DFT results

PET-OMat-S (machine-learned potential) gives Cs2NaInBr6 [Fm-3m] a unit cell volume of 1470 Å³ and a number of atoms in the cell of 40.

MACE-MPA-0 (machine-learned potential) gives Sr2HfZrO6 [Pmm2] a unit cell volume of 145.7 Å³ and a number of atoms in the cell of 10.

rVV10 gives LiLaBr4 [R-3m] a unit cell volume (hexagonal axes, 18 atoms) of 515.1 Å³.

r²SCAN+rVV10 predicts that Se [C2221] has a unit cell volume of 233.8 Å³ and a number of atoms in the cell of 8.